- Zr₆Bi₂Sb (space group P-62m, #189): r2SCAN meta-GGA shear modulus 35.9 GPa, E 96.9 GPa, Poisson's ratio σ 0.35, mass density 8.50 g/cm3, incompressibility K 107 GPa, A^U 0.40
- NaHoTe₂ (space group R-3m, #166): r2SCAN+rVV10 shear modulus 23 GPa, E 56 GPa
- V₂NiPd₆ (space group Fmmm, #69): r2SCAN meta-GGA shear modulus 73.9 GPa, E 195 GPa, Poisson's ratio σ 0.32, mass density 10.5 g/cm3, incompressibility K 182 GPa, A^U 0.61
- C₂H₄N₄S (space group P2₁/c, #14): r2SCAN+rVV10 shear modulus 7.6 GPa, E 20.0 GPa, Poisson's ratio σ 0.32, mass density 1.79 g/cm3, incompressibility K 16.7 GPa, A^U 7.7
- MgZr₄O₉ (space group C2/m, #12): r2SCAN meta-GGA shear modulus 75 GPa, E 197 GPa
- Hf₃Al₂N (space group P4₁32, #213): r2SCAN meta-GGA shear modulus 98.2 GPa, E 244 GPa, Poisson's ratio σ 0.24, mass density 10.4 g/cm3, incompressibility K 159 GPa, A^U 0.00
- CdSnSbP (space group Cc, #9): r2SCAN meta-GGA shear modulus 25 GPa, E 65 GPa
- MgV2O6 (space group C2/c): r2SCAN meta-GGA shear modulus 33.7 GPa, E 85.1 GPa, Poisson's ratio σ 0.26, mass density 3.04 g/cm3, incompressibility K 58.9 GPa, A^U 0.31
- Ni3Sn-type Ti₃In: r2SCAN meta-GGA shear modulus 49 GPa, E 130 GPa
- Ba₂Zn₄Ga (space group P2₁/m, #11): r2SCAN meta-GGA shear modulus 10.5 GPa, E 28.6 GPa, Poisson's ratio σ 0.36, mass density 5.62 g/cm3, incompressibility K 32.8 GPa, A^U 3.0
- CoSF (space group P2/m, #10): r2SCAN meta-GGA shear modulus 51.5 GPa, E 131 GPa, Poisson's ratio σ 0.27, mass density 4.54 g/cm3, incompressibility K 94.2 GPa, A^U 0.57
- Sc2GaAl3 (space group Pmm2): r2SCAN meta-GGA shear modulus 72.5 GPa, E 172 GPa, Poisson's ratio σ 0.18, mass density 3.71 g/cm3, incompressibility K 89.6 GPa, A^U 0.20